{"formula": "ScMgNi", "sg": "Cmcm, No. 63", "xc": "r2SCAN", "average atomic basin volume of scandium from Bader analysis [Å³]": 12.3, "average atomic basin volume of magnesium from Bader analysis [Å³]": 19.3, "average atomic basin volume of nickel from Bader analysis [Å³]": 24.1}
{"formula": "Sc2Hf2O7", "sg": "C2/m", "xc": "r2SCAN", "average atomic basin volume of scandium from Bader analysis [Å³]": 9.2, "average atomic basin volume of hafnium from Bader analysis [Å³]": 11.4, "average atomic basin volume of oxygen from Bader analysis [Å³]": 16.9}